Calculated properties

Ag2Au3In (R32) by G0W0 from r2SCAN => G0W0 quasiparticle lifetime of electrons 2 eV above the Fermi level 13.3 fs, electron IMFP at 2 eV (G0W0) 15.5 nm, electron IMFP at 5 eV (G0W0) 4.1 nm, quasihole lifetime at 2 eV from one-shot GW 16.6 fs, hole IMFP at 2 eV (G0W0) 14.5 nm
Sc2N (R-3m) by G0W0 from r2SCAN => G0W0 quasiparticle lifetime of electrons 2 eV above the Fermi level 2.6 fs, electron IMFP at 2 eV (G0W0) 0.9 nm, electron IMFP at 5 eV (G0W0) 0.2 nm, quasihole lifetime at 2 eV from one-shot GW 1.9 fs, hole IMFP at 2 eV (G0W0) 0.66 nm
Ti4Zn2N (Fd-3m) by G0W0 from r2SCAN => G0W0 quasiparticle lifetime of electrons 2 eV above the Fermi level 3.8 fs, electron IMFP at 2 eV (G0W0) 0.6 nm, electron IMFP at 5 eV (G0W0) 0.2 nm, quasihole lifetime at 2 eV from one-shot GW 2.9 fs, hole IMFP at 2 eV (G0W0) 0.5 nm
MgVB4 (P6/mmm), start: r²SCAN by G0W0 from r2SCAN => G0W0 quasiparticle lifetime of electrons 2 eV above the Fermi level 3.6 fs, electron IMFP at 2 eV (G0W0) 1.5 nm, quasihole lifetime at 2 eV from one-shot GW 7.9 fs, hole IMFP at 2 eV (G0W0) 4.3 nm, electron IMFP at 5 eV (G0W0) 1.0 nm
Ti3PdAl4 (P4/mmm) by G0W0 from r2SCAN => G0W0 quasiparticle lifetime of electrons 2 eV above the Fermi level 4.3 fs, electron IMFP at 2 eV (G0W0) 1.3 nm, electron IMFP at 5 eV (G0W0) 0.7 nm, quasihole lifetime at 2 eV from one-shot GW 4.5 fs, hole IMFP at 2 eV (G0W0) 1.86 nm
PdSi2 (Fm-3m) by G0W0 from r2SCAN => G0W0 quasiparticle lifetime of electrons 2 eV above the Fermi level 10.0 fs, electron IMFP at 2 eV (G0W0) 7.8 nm, electron IMFP at 5 eV (G0W0) 2.9 nm, quasihole lifetime at 2 eV from one-shot GW 13.3 fs, hole IMFP at 2 eV (G0W0) 11.9 nm
Ir4Si3As (Pm), start: r²SCAN by G0W0 from r2SCAN => G0W0 quasiparticle lifetime of electrons 2 eV above the Fermi level 14.6 fs, electron IMFP at 2 eV (G0W0) 5.2 nm, quasihole lifetime at 2 eV from one-shot GW 5.6 fs, hole IMFP at 2 eV (G0W0) 1.5 nm, electron IMFP at 5 eV (G0W0) 1.9 nm
Au (Fm-3m) by G0W0 from r2SCAN => G0W0 quasiparticle lifetime of electrons 2 eV above the Fermi level 18.9 fs, electron IMFP at 2 eV (G0W0) 29.3 nm, electron IMFP at 5 eV (G0W0) 5.0 nm, quasihole lifetime at 2 eV from one-shot GW 29.5 fs, hole IMFP at 2 eV (G0W0) 10.4 nm
Sc2PdAl (P4/mmm) by G0W0 from r2SCAN => G0W0 quasiparticle lifetime of electrons 2 eV above the Fermi level 4.1 fs, electron IMFP at 2 eV (G0W0) 1.1 nm, electron IMFP at 5 eV (G0W0) 0.4 nm, quasihole lifetime at 2 eV from one-shot GW 5.4 fs, hole IMFP at 2 eV (G0W0) 2.9 nm